First-principles data

At the HSE06 level, CaH₄O₂BrCl in #8 shows a unit cell volume (18 atoms) of 331.4 Å³ and a volume per atom of 18.41 Å³. At the r2SCAN level, barium magnesium iridium oxide (Ba₂MgIrO₆) in #225 shows a cell volume V of 527.6 Å³ and a number of formula units Z of 4. According to r2SCAN, RbMn₄AsSe₃ in #38 has a unit-cell volume (Z = 2) of 516.1 Å³. According to SevenNet-0 (machine-learned potential), scandium indium oxide (ScInO₃) in #12 has a cell volume of 261.3 Å³ and a number of atoms in the cell of 20. According to HSE06, cesium potassium silver phosphide (Cs₃KAg₂P₂) in #6 has a cell volume V of 273.3 Å³, a number of formula units Z of 1 and a volume per atom of 34.17 Å³. According to r2SCAN+U, Li12Fe16SiO32 in P-43m has a cell volume (Z = 1) of 585.0 Å³. According to r2SCAN+rVV10, Nd3Se2I5 in Pnma has a unit cell volume of 1344 Å³, a number of formula units Z of 4 and a volume per atom of 33.59 Å³. According to PBE, HfZrSi2O8 in I-4m2 has a volume of the conventional unit cell of 267.0 Å³ and a number of atoms in the cell of 24. According to r2SCAN+U, rubidium iron oxide (Rb₃FeO₄) in #44 has a unit cell volume of 326.6 Å³ and a number of atoms in the cell of 16. At the RPBE level, BiCdO₂Cl in #11 (remark: it relaxed far from the starting structure) shows a unit cell volume (10 atoms) of 228.8 Å³ and a volume per atom of 22.88 Å³. At the rVV10 level, MnBr2 in P-3m1 shows a volume of the unit cell (3 atoms) of 80.22 Å³ and a volume per atom of 26.74 Å³. According to r2SCAN+U, Cu₃GeBr₂F₆ in #12 has a conventional cell volume (Z = 2) of 363.1 Å³ and a volume per atom of 15.13 Å³. According to PET-OMAD-S (machine-learned potential), ZnInAlS4 in I-4 has a volume of the unit cell (Z = 2) of 303.8 Å³. According to r2SCAN, GdCuAl3 in I4mm has a volume of the conventional unit cell of 182.2 Å³ and a number of atoms in the cell of 10. According to PET-MAD-S 1.6 (machine-learned potential), ordered In₀.₆Al₀.₄As₀.₄Sb₀.₆ in #160 has a unit cell volume (hexagonal axes, 30 atoms) of 897.8 Å³ and a volume per atom of 29.93 Å³. According to PBEsol, In₃NPAs in #156 has a volume of the unit cell of 136.4 Å³, a number of atoms in the cell of 6 and a volume per atom of 22.74 Å³. According to r2SCAN, La5Pb3 in P63/mcm has a conventional cell volume of 569.3 Å³ and a number of atoms in the cell of 16. At the r2SCAN+rVV10 level, HgZr(AsO₄)₂ in #12 shows a unit cell volume of 365.0 Å³ and a number of atoms in the cell of 24. At the r2SCAN level, NaH (sodium hydride) in #194 shows a cell volume V of 65.32 Å³ and a number of atoms in the cell of 4. According to PBEsol, USn3 in P4/mmm has a cell volume of 94.41 Å³ and a number of atoms in the cell of 4. According to r2SCAN, cesium rubidium magnesium hydride (CsRbMg₂H₆) in #225 has a conventional cell volume of 582.0 Å³ and a number of formula units Z of 4. According to PBEsol, Ti2MoSiGe5 in C2 has a unit cell volume (Z = 2) of 268.6 Å³. At the PET-OMat-S (machine-learned potential) level, silver indium sulfide (AgIn₂S₄) in #139 shows a volume of the unit cell (14 atoms) of 330.1 Å³. At the EAM (force field) level, hcp Ni in P63/mmc shows a volume of the conventional unit cell (2 atoms) of 21.90 Å³. According to r2SCAN+U, CsFe2F5 in I4/mmm has a volume of the unit cell of 310.1 Å³ and a number of formula units Z of 2. At the HSEsol level, Rb₈Na₁₆Sb₇AsSe₃₂ in #121 shows a unit cell volume (Z = 2) of 3997 Å³. According to r2SCAN, C1b MnPtSb has a cell volume V (12 atoms) of 239.8 Å³. At the r2SCAN level, potassium cadmium gallium selenide (KCd₂GaSe₄) in #82 shows a conventional cell volume of 482.0 Å³ and a number of formula units Z of 2. According to optB88-vdW, ordered Hf₀.₅Zr₁.₅Hg in #99 has a unit cell volume of 131.6 Å³ and a number of atoms in the cell of 6. According to PBE+D3(BJ), tin magnesium oxide (SnMgO₂) in #11 has a volume of the unit cell (Z = 2) of 125.7 Å³ and a volume per atom of 15.71 Å³. At the PBEsol level, ZrSi in Cmmm shows a volume of the unit cell of 69.94 Å³ and a number of atoms in the cell of 4. According to PBEsol, LiInO₂ (lithium indium oxide) in #160 has a conventional cell volume (hexagonal axes) of 137.7 Å³ and a number of formula units Z of 3.